Rb2SrCdP2 (#26); r2SCAN+rVV10; electron mass parallel to the a-axis: 0.14 m_e; conduction-band effective mass along c: 0.25 m_e; electron effective mass me* along the b direction: 0.28 m_e
V2O3F (Imma); r2SCAN+U; 3d-projected electron count per V site in the occupied bands: 3.0; occupied V 3d band centre relative to the VBM: -3.12 eV; 2p-projected electron count per O site in the occupied bands: 4.9; occupied O 2p band centre relative to the VBM: -4.32 eV; 2p-projected electron count per F site in the occupied bands: 5.6; occupied F 2p band centre relative to the VBM: -5.99 eV
BiCuSnS4 (#74); r2SCAN; real part ε1 of the complex permittivity for 633 nm light: 10; dielectric loss factor ε″ at 633 nm wavelength: 3.1
MnFeGa (#129), (1 1 0) surface plane; r2SCAN; work function Φ: 4.49 eV
Sr8PtSi2O14 (#5), self-localized hole; r2SCAN; E_trap: 0.72 eV; level energy relative to the VBM (E − E_VBM): 1.59 eV; distortion energy E_dist: 0.87 eV
TeSe4 (#9); r2SCAN+rVV10 and r2SCAN; peak center of the strongest Raman line: 123 1/cm; percent of the area under the Raman spectrum due to the strongest band: 20; scattering efficiency of the most intense Raman band: 53000 ×10⁻⁹ per cm per sr; total Raman scattering efficiency S: 270000 ×10⁻⁹ per cm per sr; average electronic permittivity εel: 10.86
Ag2Au4Ga3 (#64); r2SCAN; bare Drude plasma energy: 5.33 eV; smallest eigenvalue of the unscreened plasma frequency tensor: 4.98 eV; localized surface plasmon resonance quality factor −ε1/ε2 at 633 nm: 1.1; solar energy absorption of an opaque layer: 24 %; luminous transmittance of a 10 nm thick film: 27 %; width of the hyperbolic frequency range: 0.00 eV
Zn2SeS (I-42d), P on S's site; r2SCAN, against HSE06's band edges; donor depth below Ec: 2.72 eV; acceptor ionization energy: 0.72 eV; deepest defect energy level (above the VBM or below the CBM, whichever is closer): 0.72 eV